r²SCAN, harmonic run on In2VO4(AsO4) (Amm2) finished: upper edge divided by lower edge of the lowest-frequency gap in the r2SCAN phonon spectrum (set to 1 without a gap) = 1.29, zero-point vibrational energy (ZPVE) from the r2SCAN meta-GGA = 73.5 meV per atom, vibrational contribution to the entropy at 298 K using the r²SCAN functional = 232 J/(mol K)